DFT results

| Compound | Symmetry | System | Method | Remark | Computed surface band gap [eV] |
|---|---|---|---|---|---|
| monoclinic Ag2 Ge1 S3 (010) | No. 9 | top layer Ag, then S | r2SCAN | - | 0.88 |
| Sc6IrO12 | R-3 | (0001) surface, ending in 3 O over 3 O and 3 Sc | r2SCAN | - | 0.81 |
| triclinic Fe7 O24 P6 (001) | No. 2 | top layer O, then FeO | r2SCAN+U | - | 1.00 |
| Ga2Ge2O7 | P21/c | (001) surface, ending in half a plane of O over O | r2SCAN | - | 2.38 |
| tetragonal CH5B9Br5Cs (100) | No. 129 | top layer H, then 2 Br and B | r2SCAN+rVV10 | - | 3.76 |
| chalcopyrite ZnGeN2 (110) | - | top layer N, then ZnGe | r2SCAN | - | 1.87 |
| tetragonal Ag1 Al1 Te4 Zn2 (101) | No. 121 | top layer half a plane of Ag, then Te | r2SCAN+rVV10 | - | 1.62 |
| scheelite-type KTcO4 (110) | - | top layer O, then O | r2SCAN | - | 3.50 |
| cubic Mg6 Mn1 S8 (110) | No. 225 | top layer half a plane of S, then half a plane of Mg, half a plane of S and Mg2MnS4 | r2SCAN | - | 0.64 |
| monoclinic F3 O1 V1 (001) | No. 14 | top layer F, then F | r2SCAN+rVV10 | - | 3.79 |
| monoclinic Nd1 P2 S7 Tl1 (010) | No. 14 | top layer S, then TlS | r2SCAN+rVV10 | 4f levels left out | 2.46 |